Simulation summary

Q: What does r²SCAN give for ScAg4 [#139]?
A: The avg. Bader vol. (Sc) is 11.4 Å3 and the avg. Bader vol. (Ag) is 19.9 Å3.

Task: estimate the r²SCAN result for Hf4SnSb7 [#6].
Answer: avg. Bader vol. (Hf) 15.7 Å3, avg. Bader vol. (Sn) 24.0 Å3 and avg. Bader vol. (Sb) 28.3 Å3

Task: estimate the r²SCAN result for V6CrPt [#38].
Answer: avg. Bader vol. (V) 12.0 Å3, avg. Bader vol. (Cr) 13.1 Å3 and avg. Bader vol. (Pt) 20.7 Å3

Task: estimate the r²SCAN result for LiNp5S8 [#1].
Answer: avg. Bader vol. (Li) 4.3 Å3, avg. Bader vol. (Np) 20.0 Å3 and avg. Bader vol. (S) 25.2 Å3

Q: What does r²SCAN give for TiFe4Rh [#216]?
A: The avg. Bader vol. (Ti) is 10.2 Å3, the avg. Bader vol. (Fe) is 12.3 Å3 and the avg. Bader vol. (Rh) is 18.6 Å3.

Task: estimate the r²SCAN+U+rVV10 result for MnHCO3 [#14].
Answer: avg. Bader vol. (Mn) 10.6 Å3, avg. Bader vol. (H) 2.0 Å3, avg. Bader vol. (C) 4.6 Å3 and avg. Bader vol. (O) 14.5 Å3

Q: What does r²SCAN+rVV10 give for C18H17NO4 [#4]?
A: The avg. Bader vol. (C) is 9.6 Å3, the avg. Bader vol. (H) is 6.5 Å3, the avg. Bader vol. (O) is 16.6 Å3 and the avg. Bader vol. (N) is 11.3 Å3.

Q: What does r²SCAN+rVV10 give for AgIO3 (silver iodate) [#61]?
A: The avg. Bader vol. (Ag) is 17.2 Å3, the avg. Bader vol. (I) is 15.5 Å3 and the avg. Bader vol. (O) is 13.5 Å3.

Q: What does r²SCAN give for Ca2RhIr3P4 [#115]?
A: The avg. Bader vol. (Ca) is 12.2 Å3, the avg. Bader vol. (Rh) is 17.2 Å3, the avg. Bader vol. (Ir) is 19.8 Å3 and the avg. Bader vol. (P) is 15.1 Å3.

Task: estimate the r²SCAN result for Ta7In [#65].
Answer: avg. Bader vol. (Ta) 18.0 Å3 and avg. Bader vol. (In) 21.1 Å3

Task: estimate the r²SCAN result for Na2ZnV2O7 [P-421m].
Answer: avg. Bader vol. (Na) 9.5 Å3, avg. Bader vol. (Zn) 10.6 Å3, avg. Bader vol. (V) 7.6 Å3 and avg. Bader vol. (O) 18.2 Å3

Q: What does r²SCAN give for TiGaGe [#63]?
A: The avg. Bader vol. (Ti) is 10.9 Å3, the avg. Bader vol. (Ga) is 16.9 Å3 and the avg. Bader vol. (Ge) is 19.7 Å3.